First-principles data

1. monoclinic Cd1 Mg1 Nb2 S7 (space group No. 5): PET-OMat-S (machine-learned potential) (remark: doubtful: the cell and its end members may not have kept one structure) ΔE_mix vs. C2/m Mg2Nb2S7 and C2/m Cd2Nb2S7 7.036 meV atom⁻¹